Calculated properties

Within HSE12s, CuAgPtNiAl$_4$ (Pmmm) is found to have a volume of the unit cell (8 atoms) of 109.9 Å³.
Within r2SCAN, HgSb (Pbca) is found to have a volume of the unit cell of 487.0 Å³ and a number of atoms in the cell of 16.
KLa$_2$FeO$_6$ (R$\bar{3}$) was studied in r2SCAN, where its volume of the unit cell (hexagonal axes, 30 atoms) equals 423.6 Å³.
Within r2SCAN+D3(BJ), HfZrSe$_2$Te$_2$ (P2/m) is found to have a volume of the unit cell of 169.5 Å³ and a number of formula units Z of 1.
Sn$_2$CGe (R3m) was studied in PBEsol, where its volume of the unit cell (hexagonal axes, 24 atoms) equals 523.3 Å³.
Within BEEF-vdW, C2F6S (P21/m) is found to have a volume of the unit cell of 258.2 Å³, a number of formula units Z of 2 and a volume per atom of 14.35 Å³.
Within LDA, La$_2$AsO$_2$ (I4/mmm) is found to have a volume of the unit cell of 202.6 Å³ and a number of formula units Z of 2.
Within SOGGA, Ti3MoNi2 (P4/mmm) is found to have a volume of the unit cell (Z = 1) of 82.52 Å³.
Within PBEsol, KHg$_2$ (Imma) is found to have a volume of the unit cell of 363.2 Å³ and a number of formula units Z of 4.
Within PET-OMAD-S (machine-learned potential), beta-SrSi$_2$ is found to have a volume of the unit cell (12 atoms) of 264.3 Å³.
Within r2SCAN, InAlO$_3$ (Pnma) is found to have a volume of the unit cell (20 atoms) of 195.8 Å³ and a volume per atom of 9.790 Å³.
zircon-type LuPO$_4$ was studied in LDA, where its volume of the unit cell (Z = 4) equals 267.5 Å³ and its volume per atom equals 11.15 Å³.
Within HSE06, pyrargyrite Ag$_3$SbS$_3$ is found to have a volume of the unit cell (hexagonal axes, Z = 6) of 997.0 Å³.
Within LDA, RhPdAs (P4/nmm) is found to have a volume of the unit cell of 88.98 Å³ and a number of formula units Z of 2.
Within r2SCAN+rVV10, Na$_6$ZnS$_4$ (P6$_3$mc) is found to have a volume of the unit cell (22 atoms) of 463.1 Å³.
K$_3$OBr (Pm$\bar{3}$m) was studied in r2SCAN+rVV10, where its volume of the unit cell (Z = 1) equals 136.5 Å³.
Within HSE06, cubic RbPbCl$_3$ is found to have a volume of the unit cell (Z = 1) of 183.0 Å³.
ZnHg$_4$Se$_2$Te$_3$ (C2/m) was studied in PBEsol, where its volume of the unit cell equals 493.4 Å³ and its number of atoms in the cell equals 20.
antifluorite Na$_2$O was studied in PBE+D3, where its volume of the unit cell equals 165.2 Å³ and its number of atoms in the cell equals 12.
ZrW3C4 (R-3m) was studied in LDA, where its volume of the unit cell (hexagonal axes, 24 atoms) equals 254.1 Å³ and its volume per atom equals 10.59 Å³.
AlBN2 (P-4m2) was studied in PBE, where its volume of the unit cell (4 atoms) equals 32.77 Å³.
Within r2SCAN, YZnAl (P$\bar{3}$m1) is found to have a volume of the unit cell (Z = 2) of 124.6 Å³.
Within PBE+D3(BJ), WMoS$_3$Se (Cm) is found to have a volume of the unit cell (12 atoms) of 215.3 Å³.
Within PBEsol, BaAg$_2$SiS$_2$Te$_2$ (C2) is found to have a volume of the unit cell (16 atoms) of 416.2 Å³.
Within PET-MAD-S 1.6 (machine-learned potential), TaMo$_2$ (P4/nmm) is found to have a volume of the unit cell (6 atoms) of 98.81 Å³.
ordered Ta$_{0.5}$Nb$_{2.5}$N$_5$ (Cm) was studied in PBEsol, where its volume of the unit cell (32 atoms) equals 404.7 Å³.
Within r2SCAN+U, LaMn$_3$Ga$_4$O$_{12}$ (Im$\bar{3}$) is found to have a volume of the unit cell of 407.6 Å³ and a number of atoms in the cell of 40.
Within MACE-MPA-0 (machine-learned potential), Sc$_3$In$_2$N$_5$ (C2/m) is found to have a volume of the unit cell of 240.1 Å³, a number of formula units Z of 2 and a volume per atom of 12.00 Å³.
Within r2SCAN+U, CdMn2UO6 (R3) is found to have a volume of the unit cell (hexagonal axes) of 389.1 Å³, a number of atoms in the cell of 30 and a volume per atom of 12.97 Å³.
Within PET-OMATPES (a learned potential that was trained on r2SCAN), at its own relaxed structure and not DFT's, LuSi (Cmcm) is found to have a volume of the unit cell (Z = 4) of 159.7 Å³.
Within r2SCAN, LaAg$_2$Al$_3$ (P6/mmm) is found to have a volume of the unit cell (6 atoms) of 119.1 Å³.
SrCaPb2TeS3 (Pm) was studied in r2SCAN, where its volume of the unit cell equals 229.7 Å³ and its number of formula units Z equals 1.